Calculated properties

zircon DyVO4, holes; HSE06; S (600 K, doping 1e+18 cm⁻³): 825 μV/K; S (600 K, doping 1e+19 cm⁻³): 627 μV/K; S (600 K, doping 1e+20 cm⁻³): 430 μV/K; S (600 K, doping 1e+21 cm⁻³): 241 μV/K
BaSeO3 [P21/m, No. 11], negative charge carriers (e⁻); HSE06 + spin-orbit coupling; S (600 K, doping 1e+18 cm⁻³): -695 μV/K; S (600 K, doping 1e+19 cm⁻³): -497 μV/K; S (600 K, doping 1e+20 cm⁻³): -303 μV/K; S (600 K, doping 1e+21 cm⁻³): -132 μV/K